Calculations on a neutral Si vacancy in Fe3Al2Si3 in P-1 (site 2i at 0.28 0.04 0.53, Si-rich) with r²SCAN yield an E_form of 1.65 eV.
With r2SCAN+rVV10, we obtain for BaLaAgS₃ in C2/m, monoclinic a bulk modulus B of 57 GPa.
With r2SCAN+U, we obtain for Ag₂CuMnO₄ in P2/m, monoclinic a Vzz(Cu) of 26.7 ×10²¹ V/m², a quadrupole asymmetry parameter for copper of 0.05, an absolute value of the nuclear quadrupole coupling constant of copper of 142 MHz, a highest-frequency Cu NQR line of 71.1 MHz, a Vzz(Mn) of -8.48 ×10²¹ V/m² and a quadrupole asymmetry parameter for manganese of 0.43.
With r2SCAN+U, we obtain for chromium(II,III) fluoride in C2/c, monoclinic an elastic constant C44 of 21.5 GPa, an elastic constant C55 of 47.5 GPa, an elastic constant C66 of 11.3 GPa, an elastic constant C15 of 0.7 GPa, an elastic constant C25 of -19.0 GPa and an elastic constant C35 of -6.1 GPa.
With r²SCAN, we obtain for Zr₅BiP₂ in I4/mcm, tetragonal a N(EF) with SOC of 0.48 per eV per atom.
With r²SCAN, we obtain for ordered CsBr₀.₅Cl₂.₅ in P2₁/m, monoclinic a shear modulus μ of 3 GPa and a modulus of elasticity in tension of 9 GPa.
With r²SCAN, we obtain for CaSc2O4 in Pnma an average linear thermal expansion coefficient at 100 K of 4.0 ppm/K, an average linear thermal expansion coefficient at 200 K of 8.2 ppm/K, an average linear thermal expansion coefficient at 300 K of 10.1 ppm/K, an average linear thermal expansion coefficient at 400 K of 10.9 ppm/K, an average linear thermal expansion coefficient at 500 K of 11.4 ppm/K and an average linear thermal expansion coefficient at 700 K of 11.8 ppm/K.
Calculations on Cd2Zn3Se5 in I-4m2 (+2.4% biaxial strain in the (001) plane) with r²SCAN yield a volume per atom of 25.5 Å³ per atom.
Calculations on In₂AlNP₂ in Imm2, orthorhombic with MACE-MPA-0 (machine-learned potential) yield an elastic-constant Debye temperature TD of 315.2 K.
Calculations on Ta₄AlC₃ in P6₃/mmc, hexagonal with r2SCAN+SOC yield a DOS within ~0.4 eV of EF of 0.312 states/eV per atom.
Calculations on LaMoO₄ in I4₁/a, tetragonal with r2SCAN + SOC yield a magnetization due to electron spin of 0.14 T.
With r²SCAN, we obtain for Pd₅Ga₃ in Pbam, orthorhombic (remark: metallic, and in good metals electrons carry most of the heat) a ratio of bulk modulus to shear modulus of 3.99, a speed of sound (longitudinal) of 4.53 km s⁻¹, a speed of sound (transverse waves) of 1.96 km s⁻¹, an average elastic wave velocity vm of 2.22 km s⁻¹, a Debye temperature θD of 270 K and a lower limit of lattice thermal conductivity of 0.79 W/m-K.
Calculations on cubic KBr(100) on top of rock-salt NdN(100) with r2SCAN+rVV10 yield a work of separation of 0.309 J m-2, a shortest interfacial contact distance of 3.28 angstrom and an interface dipole barrier of -0.473 eV.
Calculations on K2PtCl6-type Rb₂MoBr₆ with HSE06+SOC yield a magnetic moment of 0.22 Bohr magnetons per atom.
Calculations on V₃HfCN₃ in P4/mmm, tetragonal with rVV10 (remark: doubtful) yield an E_form of -0.94 eV per atom.
Calculations on a freestanding sheet of gallium selenide (two layers, turned 180°, Se over a deeper Se) with HSE06+D3 yield an ionization potential of 5.95 eV.